Calculated properties

Task: estimate the LDA result for InGaSeTe (Cm).
Answer: volume of the conventional unit cell 464.4 Å³ and number of formula units Z 4

Q: What does BEEF-vdW give for Ag2ZnGeS4 (Pc)?
A: The volume of the conventional unit cell is 363.5 Å³, the number of formula units Z is 2 and the volume per atom is 22.72 Å³.

Q: What does rVV10 give for Mo2S2SeTe (P3m1)?
A: The volume of the conventional unit cell is 252.8 Å³ and the number of formula units Z is 2.

Task: estimate the r2SCAN+rVV10 result for ScInS3 (scandium indium sulfide) (Cmc21).
Answer: volume of the conventional unit cell 465.4 Å³ and number of formula units Z 4